r2SCAN with HSE06 band edges predicts that a Sn_Nb center in Ba6 Nb4 O18 Sn1 (R-3m, rhombohedral) (site 6c at 0 0 0.28) has a no-phonon line energy for electron trapping by the defect in charge state 0 of 3.97 eV, a relaxation energy for electron capture in charge state 0 of 1.20 eV, an average phonon energy for electron capture in charge state 0 of 50 meV, a lower bound on the Huang–Rhys factor S for electron capture in charge state 0 of 23.8, a configuration-coordinate crossing-point barrier for electron capture by the 0 charge state of 1.59 eV and a photoluminescence peak energy for radiative recombination of a conduction-band electron with the defect in charge state 0 of 2.77 eV.
r2SCAN+rVV10 with HSE06 band edges gives a Sb_Sn center in F1 O3 P1 Sn1 (P2_1/c, monoclinic) (remark: further charges may be stable) a zero-phonon line for hole capture in charge state 0 of 2.96 eV, a Franck-Condon shift dFC for capture of a hole by a center of charge 0 of 2.05 eV, an avg. phonon energy (h⁺ capture at q = 0) of 44 meV, a lower bound on the Huang–Rhys factor S for hole capture in charge state 0 of 46.7, a ΔEb (classical, nonradiative hole capture, q = 0) of 0.10 eV and a vertical emission energy for radiative hole capture by the 0 state of 0.91 eV.
r2SCAN with HSE06 band edges predicts that an As_Si center in α-Si3N4 (site 6c at 0.08 0.51 0) (remark: further charges may be stable) has a no-phonon line energy for electron trapping by the defect in charge state 0 of 3.16 eV, a relaxation energy for electron capture in charge state 0 of 2.04 eV, an average phonon energy for electron capture in charge state 0 of 62 meV, a configuration-coordinate crossing-point barrier for electron capture by the 0 charge state of 0.16 eV, a photoluminescence peak energy for radiative recombination of a conduction-band electron with the defect in charge state 0 of 1.13 eV and an emission FWHM at room temperature for electron capture in charge state 0 of 0.92 eV.
r2SCAN with HSE06 band edges predicts that a Vac_O center in Ba2 Bi1 O6 Ta1 (C2/m, monoclinic) (site 8j at 0.03 0.27 0.31) (remark: further charges may be stable; The perfect crystal gains by a distortion that a defect or a carrier set off in another calculation, so it is probably unstable at 0 K, and these numbers are for the undistorted form) has a zero-phonon line for hole capture in charge state 0 of 1.99 eV, a Franck-Condon shift dFC for capture of a hole by a center of charge 0 of 0.85 eV, an avg. phonon energy (h⁺ capture at q = 0) of 52 meV, a ΔEb (classical, nonradiative hole capture, q = 0) of 0.39 eV, a vertical emission energy for radiative hole capture by the 0 state of 1.14 eV and a free-to-bound emission linewidth at room temperature (hole capture in charge state 0) of 0.57 eV.